Simulation summary

| Compound | Symmetry | Case | Method | Remark | Result |
|---|---|---|---|---|---|
| Eu2Fe(BO3)2 | C2/m, No. 12 | - | r2SCAN+U | - | electron effective mass mn* (density of states) 0.78 m_e; 300 K effective density of conduction-band states NC 1.7e+19 cm⁻³; ΔE to next CB (same spin) 0.67 eV; separation between Ec↑ and Ec↓ 0.95 eV; hole effective mass mh* 11 m_e; density-of-states mass md* for holes 10 m_e |
| IrP2 | P21/c, No. 14 | - | r2SCAN+SOC | The undoped crystal's own electrons and holes change the coefficient by 10 μV/K or more up to 10¹⁹ per cm³ at 900 K, and the second set's often at heavier doping and lower temperature too. Those values hang on the gap, and on giving electrons and holes the same relaxation time. r2SCAN usually makes a gap too narrow. HSE06 gives these bands a gap of 1.17 eV | intrinsic Seebeck coefficient at 600 K 272 uV/K; intrinsic Seebeck coefficient at 900 K 206 uV/K |
| Gd2Au2Sn | P4/mbm | - | r2SCAN meta-GGA | - | density of electronic states at εF 0.41 per eV per atom |
| V2WCo | P4/mmm, No. 123 | - | r2SCAN meta-GGA | - | magnetization M 0.33 Bohr magnetons per atom |
| LiH3NBr | P21, No. 4 | - | rev-vdW-DF2 | without LO-TO splitting | highest optical phonon frequency at Γ 3405 cm-1 |
| PbSe3 | P21/m, No. 11 | conduction-band electrons | r2SCAN+SOC | The undoped crystal's own electrons and holes change the coefficient by 10 μV/K or more up to 10¹⁸ per cm³ at 300 K, up to 10¹⁹ at 600 K and up to 10²⁰ at 900 K, and the second set's often at heavier doping and lower temperature too. Those values, of which some even have their sign reversed, hang on the gap, and on giving electrons and holes the same relaxation time. r2SCAN usually makes a gap too narrow. HSE06 gives these bands a gap of 0.39 eV | 300 K Seebeck coefficient when doped to 1e+18 carriers per cubic centimeter -380 uV/K; 300 K Seebeck coefficient when doped to 1e+19 carriers per cubic centimeter -218 uV/K; 300 K Seebeck coefficient when doped to 1e+20 carriers per cubic centimeter -81 uV/K; 300 K Seebeck coefficient when doped to 1e+21 carriers per cubic centimeter -46 uV/K |
| COTe | R3m | - | HSE06+D3(BJ) | - | bulk modulus K 7 GPa |
| ZnSb2 | I4122, No. 98 | temperature: 300, mass of: Zn, mass: 112.4 | Boltzmann equation in r2SCAN+rVV10, with Zn's mass set to 112.4 | without scattering by electrons | orientation-averaged phonon thermal conductivity at room temperature from the Boltzmann transport equation using r²SCAN and a modified mass for one element 1.78 W/mK; lattice thermal conductivity along the most conductive direction at room temperature (BTE, r2SCAN, atomic mass of one element changed) 2.23 W/mK; smallest principal component of the lattice thermal conductivity tensor at room temperature from the Boltzmann transport equation with r²SCAN and a modified mass for one element 1.56 W/mK; κ_lat anisotropy ratio (max/min) at room temperature from the r2SCAN phonon BTE with mass substitution on a single element 1.43; κ_lat (avg., isotopically pure, 300 K, r2SCAN-BTE, mass of one element modified) 1.79 W/mK; a-axis lattice thermal conductivity κ_lat at room temperature with mass substitution on one element (r2SCAN, phonon BTE) 1.56 W/mK |